ilmenite sodium niobate
functional: r2SCAN meta-GGA
unit cell volume (hexagonal axes): 384.0 Å³
number of formula units Z: 6
volume per atom: 12.80 Å³